Ti2Fe2Rh2AlGa (space group P-4m2) was studied in DFT-r2SCAN, where its unit-cell volume equals 104.2 Å³ and its number of formula units Z equals 1.

SnP2O7 (space group P21/c) was studied in DFT-HSE06, where its unit-cell volume equals 542.4 Å³, its number of atoms in the cell equals 40 and its volume per atom equals 13.56 Å³.